With BEEF-vdW, we obtain for Ag5Au7(010) (No. 12) (13.0 Å thick film) a density of states within about 0.2 eV of the Fermi level of 0.277 states/eV per atom. Calculations on Ba2Sb2As (No. 71) with r²SCAN+rVV10 yield a shear modulus of 22.0 GPa, a Young's modulus of 56.2 GPa, a Poisson ratio of 0.28, a density of 5.86 g/cm³, a hydrostatic bulk modulus of 41.4 GPa and a universal anisotropy index of 0.73. With r²SCAN+rVV10, we obtain for ordered CdTe0.8Se0.2 (No. 156) a largest acousto-optic figure of merit for longitudinal sound of 14.50 10⁻¹⁵ s³/kg, a largest Brillouin figure n⁷p²/ρv of 15.4 10⁻⁹ m² s/kg, a change of the mean refractive index with pressure of -7.41 10⁻³ per GPa and a largest stress-optic coefficient of 39.7 per TPa. Calculations on NiRbBr3(10-10) (No. 194) (6.3 Å thick film) with SevenNet-l3i5 (machine-learned potential) (remark: not the ground state) yield a surface energy of 0.06 J/m². With HISS, we obtain for TiSc2O (No. 65) (lattice parameters set to Sc2ZrO values) a density of states within about 0.2 eV of the Fermi level of 0.565 states/eV per atom and a mean Fermi velocity of 4.184 10⁵ m/s. Calculations on Ga2MnS4 (No. 121) with DFT (r2SCAN) yield a bulk over shear modulus of 1.94, a longitudinal sound speed of 4.75 km/s, a transverse sound speed of 2.63 km/s, a mean sound speed of 2.93 km/s, a Debye temperature of 313 K and a minimum lattice thermal conductivity of 0.72 W/(m K). Calculations on CrCuBaSe3 (No. 63) with DFT (r2SCAN) yield a nearest neighbours (Cu–Se) of 2.40 Å, a nearest neighbours (Cr–Se) of 2.65 Å and a nearest neighbours (Ba–Se) of 3.26 Å. Calculations on Cu2MgO4 (No. 53) with r²SCAN+D4 (remark: doubtful: it includes the strain energy of another functional's geometry) yield a formation energy of -1.28 eV per atom. Calculations on V_O in Bi2S6O21 (No. 2) (2i site at (0.27, 0.72, 0.44)) with r²SCAN+rVV10 with HSE06 band edges (remark: further charges may be stable) yield a transition level above valence band (+2/0) of 1.82 eV and a transition level below conduction band (+2/0) of 4.20 eV. With r²SCAN+U shifted to the HSE06 gap, we obtain for PdNiLiO4 (No. 74) a refractive index at long wavelengths of 2.50, an electronic permittivity of 6.25, a refractive index at 589 nm of 2.72, a birefringence at long wavelengths of 0.226, a birefringence at 589 nm of 0.233 and an onset of direct absorption at 1 per μm of 2.45 eV. With r²SCAN+rVV10, we obtain for PdSe6Br2 (No. 2) an electron effective mass of 0.95 electron masses. Calculations on Ni4MgLa2Sb3 (No. 115) with DFT (r2SCAN) yield a states at the Fermi level per eV per atom of its element (La 5d) of 0.78, a states at the Fermi level per eV per atom of its element (La 4f) of 0.097, a states at the Fermi level per eV per atom of its element (Ni 3d) of 0.50, a states at the Fermi level per eV per atom of its element (Sb 5s) of 0.022 and a states at the Fermi level per eV per atom of its element (Sb 5p) of 0.28. With r²SCAN+rVV10 with HSE06 band edges, we obtain for S_Se in HfBa2Se2S2 (No. 139) (growth conditions giving the lowest defect formation energy) (remark: further charges may be stable) a formation energy with Fermi level in mid gap of -0.06 eV. With DFT (PBEsol), we obtain for Ga5PAs3Sb (R3m) (+2.25% uniaxial strain along [11-20], other dimensions held) a lowest optical phonon at the zone centre (negative if imaginary) of 38.13 cm⁻¹. With DFT (r2SCAN), we obtain for Rh2MgY3 (No. 123) a permittivity at 633 nm (ε1) of -2.5 and a permittivity at 633 nm (ε2) of 9.6. With SevenNet-0 (machine-learned potential), we obtain for AlGaSe3 (No. 9) a bulk modulus of 24 GPa. With r²SCAN+DMFT at 600 K with a fixed double counting, paramagnetic, we obtain for Co3Rh5 (P-4m2) (double counting: fixed, bands: r2scan, kelvin: 600) a paramagnet's gap by DMFT of 0.0 eV. Calculations on Al13Fe3 (No. 161) with DFT (r2SCAN) yield a mean interband ε2 from 800 to 2500 nm of 34. Calculations on LaCoIrAsP (C222) with DFT (PBEsol) yield a density of states within about 0.2 eV of the Fermi level of 0.657 states/eV per atom, a shear modulus (Hill average) of 44.19 GPa, a Young's modulus (Hill average) of 118.7 GPa, a Poisson's ratio (Hill average) of 0.343, a longitudinal speed of sound in a polycrystal of 4.405 km/s and a transverse speed of sound in a polycrystal of 2.152 km/s. Calculations on BaZn2Ga (R-3m) with DFT (r2SCAN) yield an interband ε2 (3 eV) of 12 and an interband ε2 (5 eV) of 5.2. With DFT (r2SCAN), we obtain for Fe4HfB (No. 191) a width of hyperbolic range of 0.00 eV and a mean interband ε2 from 800 to 2500 nm of 46. With r²SCAN+rVV10 shifted to the HSE06 gap, we obtain for Pb2I3Br (P63mc) a refractive index at long wavelengths of 2.40, an electronic permittivity of 5.77, a refractive index at 589 nm of 2.58, a birefringence at long wavelengths of 0.053, a birefringence at 589 nm of 0.069 and a Abbe number of 11. Calculations on PbF2(110) (Fm-3m) deposited on AgGaS2(101) (I-42d) with r²SCAN+rVV10 yield a work of separation of 0.790 J/m², a shortest distance across of 1.86 Å and an interface dipole of -1.77 eV. Calculations on PaTlLiTe3 (No. 11) with r²SCAN+rVV10 yield an electron density of states mass of 5.1 m_e, an effective density of conduction states at 300 K of 2.9e+20 per cm³, a distance to the next conduction band of its spin of 0.03 eV, a hole density of states mass of 20 m_e, an effective density of valence states at 300 K of 2.2e+21 per cm³ and a distance to the next valence band of its spin of 0.04 eV.